YZrRu2 (space group Fm-3m)
functional: r2SCAN
mean Bader effective charge QB of Y: 1.52 e
mean Bader effective charge QB of Zr: 1.50 e
mean Bader effective charge QB of Ru: -1.51 e